Simulation summary

Calculations on Cu2Al (Immm) with HSE06 yield a theoretical band gap Eg of 0.0 eV.

With HSE06, we obtain for K3AlTe3 (P2_1/c) a theoretical band gap Eg of 3.0 eV.

Calculations on HgCdPo2 (Pnma) with HSE06+D3 yield a volume per atom of 34 Å³/atom.

Calculations on Hf0.9Lu0.1O0.78N0.78 glass with r2SCAN+rVV10 (remark: a learned potential made the glass) yield an isochoric specific heat capacity from harmonic phonons at 500 K of 0.283 J/g·K and an isochoric specific heat capacity from harmonic phonons at 600 K of 0.293 J/g·K.

Calculations on a selenium vacancy in Be5Te3Se2 (I-4m2) with HSE06 yield a transition level ε(2+/+) measured from the VBM of 1.38 eV, a transition level ε(2+/+) measured down from the CBM of 1.28 eV, a transition level ε(+/0) measured from the VBM of 1.49 eV and a transition level ε(+/0) measured down from the CBM of 1.16 eV.

Calculations on YPt5As (P4/mmm) with r2SCAN yield a shear modulus G of 57.4 GPa, an elastic modulus of 157 GPa, a Poisson ratio (ν) of 0.36, a calculated density of 15.9 g/cm^3, a B of 192 GPa and a universal anisotropy index A^U of 0.54.

With r2SCAN, we obtain for BaTm2ZnO5 (Pnma) (at 300 kelvin) a 50% thermal conductivity accumulation frequency at 100 nm grain size of 63 1/cm and a 90% thermal conductivity accumulation frequency at 100 nm grain size of 219 1/cm.

With r2SCAN, we obtain for LaRuPO (P4/nmm) a shear modulus G of 53.7 GPa, an elastic modulus of 139 GPa, a Poisson ratio (ν) of 0.30, a calculated density of 6.84 g/cm^3, a B of 109 GPa and a universal anisotropy index A^U of 1.2.

Calculations on YAuOSe (Cmme) with r2SCAN yield a C11 of 180 GPa, a C12 of 47.2 GPa, a C13 of 68.6 GPa, a C22 of 183 GPa, a C23 of 48.3 GPa and a C33 of 128 GPa.

Calculations on Ba3Mg2Ag2Au4 (P-3m1) with r2SCAN yield a plasma frequency of 3.61 eV, a vF,rms of 6.67 ×10⁵ m/s, a ρλ of 26.6 ×10⁻¹⁶ Ω m², a lowest Drude plasma frequency of 2.79 eV, a highest plasma frequency ωp in any direction of 3.96 eV and a ρλ product along the best axis of 21.4 ×10⁻¹⁶ Ω m².

Calculations on RbKGeSe3 (P-1) with r2SCAN+rVV10 shifted to the HSE06 gap yield a theoretical onset–gap separation (E_onset − E_gap) of 0.26 eV, a direct absorption onset at α = 10 μm⁻¹ of 3.43 eV, a direct absorption coefficient at 589 nm of 0.00 per μm and an ideal solar cell efficiency η (thickness L = 0.5 μm, direct absorption) of 6.7 %.

With r2SCAN+rVV10, we obtain for cubic NiAl (110) on top of trigonal GeO2 (10-11) a shortest nearest-neighbor distance across the interface of 1.80 angstrom.